formula, space group, method, result
dysprosium iodide, #12, rev-vdW-DF2, unit cell volume 673.0 Å³; number of formula units Z 4; volume per atom 42.06 Å³
LiAu₇O₄, #12, GGA-PBEsol, unit cell volume 394.7 Å³; number of atoms in the cell 24
Ti₂AgCu, #99, PET-MAD-S 1.6 (machine-learned potential), unit cell volume 62.36 Å³; number of atoms in the cell 4
Li₂CoIn, #119, r²SCAN, unit cell volume (Z = 2) 124.6 Å³; volume per atom 15.57 Å³
ordered AlSnSe₁.₅S₀.₅, #42, HISS, unit cell volume 820.9 Å³; number of atoms in the cell 32
Ba₂Ag₂CoO₂Se₂, #139, GGA-PBEsol, unit cell volume (18 atoms) 341.9 Å³
InAlBN₃, #156, GGA-PBE, unit cell volume 129.4 Å³; number of atoms in the cell 12; volume per atom 10.78 Å³
ordered Cu₂ZnSnSe₀.₅S₃.₅, #6, r²SCAN0, unit cell volume 324.3 Å³; number of atoms in the cell 16